Computed values

r2SCAN predicts that hexagonal EuRh6Si4 (space group P-6m2) has an energy above hull of 0.0 meV/atom, a cohesive energy of 5.83 eV/atom, a states at Fermi level of 0.64 per eV per atom, an unenhanced Sommerfeld coefficient of 16.6 mJ/(mol K²) and a density of 9.14 g/cm³.
r2SCAN gives BaPdSn (space group P21/c) an energy above hull of 0.0 meV/atom, a cohesive energy of 3.96 eV/atom, a states at Fermi level of 0.22 per eV per atom, an unenhanced Sommerfeld coefficient of 1.59 mJ/(mol K²), a density of 6.86 g/cm³ and a formation energy with spin-orbit coupling of -0.829 eV/atom.